## trigonal Ru2NiCu3 in P-3m1, trigonal
PBE results
unit-cell volume: 75.68 Å³
number of atoms in the cell: 6

## orthorhombic Pu3Mg4Ni4 in Immm, orthorhombic
r2SCAN results
unit-cell volume: 445.1 Å³
number of formula units Z: 2
volume per atom: 20.23 Å³

## rhombohedral bismuth(III) sulfide in R-3c, rhombohedral
r²SCAN+D4 results
unit-cell volume (hexagonal axes): 823.4 Å³
number of formula units Z: 6

## cubic ordered Cd0.25Zn0.75Se in P-43m, cubic
PBEsol results
unit-cell volume (8 atoms): 190.6 Å³

## 2H-tantalum(IV) sulfide
PBE+D3(BJ) results
unit-cell volume: 110.7 Å³
number of atoms in the cell: 6

## orthorhombic gadolinium oxychloride in Pmmn, orthorhombic
r²SCAN+rVV10 results
unit-cell volume: 133.4 Å³
number of formula units Z: 2
volume per atom: 22.23 Å³

## orthorhombic Ag3Mo2O8 in Cmce, orthorhombic
r2SCAN results
unit-cell volume (52 atoms): 774.3 Å³

## tetragonal Ag5Cu3 in I4mm, tetragonal
EAM (force field) results
unit-cell volume (16 atoms): 242.0 Å³

## Zn2In3 in P-3m1
WC results
unit-cell volume (5 atoms): 112.0 Å³

## ε-bismuth(III) oxide in Pccn, orthorhombic
PBEsol results
unit-cell volume (Z = 4): 349.0 Å³
volume per atom: 17.45 Å³

## tetragonal Mg2WAu3 in P4/mmm, tetragonal
SOGGA results
unit-cell volume: 98.83 Å³
number of atoms in the cell: 6
volume per atom: 16.47 Å³

## trigonal HgCd3S3Se in P3m1, trigonal
r2SCAN results
unit-cell volume: 211.3 Å³
number of formula units Z: 1

## tetragonal CuAgB2S4 in I-4, tetragonal
LDA results
unit-cell volume: 231.5 Å³
number of formula units Z: 2

## Ni2Gd in Fd-3m
SevenNet-0 (machine-learned potential) results
unit-cell volume: 372.4 Å³
number of atoms in the cell: 24
volume per atom: 15.52 Å³

## monoclinic Si11As7 in P2/m, monoclinic
r2SCAN results
unit-cell volume: 929.2 Å³
number of formula units Z: 2
volume per atom: 25.81 Å³

## YTaN2 in P63/mmc
r2SCAN results
unit-cell volume (8 atoms): 96.40 Å³